First-principles data

monoclinic BiVO4 (010) on SiO2 (110) (I-42d) by r2SCAN+rVV10 → d_min (film–substrate) 1.67 Å, interfacial dipole shift -1.58 eV
Fd-3m HfMo2(100) on Pnma Cd2GeAs4(001) by r2SCAN+rVV10 → d_min (film–substrate) 2.53 Å, interfacial dipole shift -0.79 eV
tetragonal NbP (001) on NiAs-type RhTe (10-10) by r2SCAN+rVV10 → d_min (film–substrate) 2.48 Å
NaCl-type NdTe (100) on orthorhombic CuSbS2 (001) by r2SCAN+rVV10 → d_min (film–substrate) 2.71 Å, interfacial dipole shift -1.68 eV
cubic YB12 (111) on hexagonal TaSi2 (0001) by r2SCAN+rVV10 → d_min (film–substrate) 2.06 Å
P-3m1 TiSe2(0001) on P63mc AlN(0001)A by r2SCAN+rVV10 → d_min (film–substrate) 1.87 Å, interfacial dipole shift 1.58 eV
trigonal Ni2In3 (0001) on orthorhombic Pd3Te2 (010), lattice match 4 by r2SCAN+rVV10 → d_min (film–substrate) 2.51 Å, contact potential V_c -0.400 eV
tetragonal CoPt (100) on orthorhombic PtO2 (100) by r2SCAN+rVV10 → d_min (film–substrate) 1.81 Å, interfacial dipole shift -2.56 eV
orthorhombic SrCO3 (101) on rhombohedral LaAlO3 (01-12) by r2SCAN+rVV10 → d_min (film–substrate) 2.27 Å
fluorite-type NiSi2 (111) on cubic CaF2 (111), lattice match 3 by r2SCAN+rVV10 → d_min (film–substrate) 1.82 Å, interfacial dipole shift 1.74 eV
CsCl-type NdZn (111) on rhombohedral Ca2Pt3O8 (0001) by r2SCAN+rVV10 → d_min (film–substrate) 1.92 Å, interfacial dipole shift 0.44 eV
trigonal GeO2 (10-10) on trigonal TiS2 (0001) by r2SCAN+rVV10 → d_min (film–substrate) 1.66 Å
AuCu3-type TmIn3 (100) on tetragonal NbP (001) by r2SCAN+rVV10 → d_min (film–substrate) 2.89 Å
Fm-3m LaS(100) on Pm-3m SrZrO3(100) by r2SCAN+rVV10 → d_min (film–substrate) 2.49 Å, interfacial dipole shift 1.28 eV
tetragonal MoO2 (001) on tetragonal ZrO2 (001) by r2SCAN+rVV10 → d_min (film–substrate) 2.04 Å, interfacial dipole shift -0.906 eV
MAX-phase Zr2InN (0001) on cubic CaO (100) by r2SCAN+rVV10 → d_min (film–substrate) 2.11 Å, interfacial dipole shift 3.33 eV
face-centered cubic Ag (100) on cubic Cs2SnCl6 (100), lattice match 4 by r2SCAN+rVV10 → d_min (film–substrate) 3.01 Å, interfacial dipole shift 1.02 eV
cubic LaSe (100) on cubic AlAs (110) by r2SCAN+rVV10 → d_min (film–substrate) 2.93 Å, interfacial dipole shift -2.25 eV
zinc-blende ZnTe (100) on cubic InP (100), lattice match 2 by r2SCAN+rVV10 → closest approach of atoms across the junction 2.33 Å
NiAs-type RhTe (10-10) on rhombohedral InF3 (01-12) by r2SCAN+rVV10 → d_min (film–substrate) 2.50 Å, interfacial dipole shift -0.52 eV
face-centered cubic Ag (100) on orthorhombic SrZrO3 (010) by r2SCAN+rVV10 → d_min (film–substrate) 2.35 Å, interfacial dipole shift 1.04 eV
tetragonal ZrH2 (101) on rock-salt MgO (100) by r2SCAN+rVV10 → d_min (film–substrate) 2.04 Å, interfacial dipole shift 1.66 eV
I4/m Nb5Se4(110) on I4/mmm Ba2ZrS4(001) by r2SCAN+rVV10 → d_min (film–substrate) 2.60 Å, interfacial dipole shift 0.37 eV
rhombohedral SrCeN2 (10-14) on cubic C (100) by r2SCAN+rVV10 → d_min (film–substrate) 2.65 Å, interfacial dipole shift -2.06 eV